First-principles data

[GGA-PBEsol] MgZn2O3 in Cm: cell volume V = 284.4 Å³, number of formula units Z = 4
[vdW-DF-cx] Ta1 Zr1 in P4/nmm, #129: cell volume V (4 atoms) = 79.88 Å³
[PET-OMAD-S (machine-learned potential)] C2 Ge1 Si1 in P-4m2, #115: cell volume V = 44.36 Å³, number of formula units Z = 1
[r²SCAN] F5 Ga1 Pb1 in C2/c, #15: cell volume V = 425.3 Å³, number of formula units Z = 4
[HSE] C2 Ge1 Si4 Sn5 in Cm, #8: cell volume V = 518.4 Å³, number of formula units Z = 2
[EAM (force field)] Ag1 Al3 in Cmcm, #63: cell volume V (Z = 4) = 266.8 Å³
[r2SCAN+rVV10] Bi1 I1 O2 Zn1 in Amm2, #38: cell volume V = 194.4 Å³, number of atoms in the cell = 10, volume per atom = 19.44 Å³
[GGA-PBEsol] In2 N5 Sc2 Y1 in P1, #1: cell volume V = 247.2 Å³, number of atoms in the cell = 20, volume per atom = 12.36 Å³